Calculated properties

HfNb2O4 (space group I41/amd) was studied in PET-OMat-S (machine-learned potential) (remark: doubtful: this method may have relaxed the cell to another structure than the given one), where its volume of the conventional unit cell (Z = 4) equals 324.7 Å³.
Na2CuF4 (space group P21/c) was studied in r2SCAN+rVV10, where its volume of the conventional unit cell (Z = 2) equals 164.9 Å³.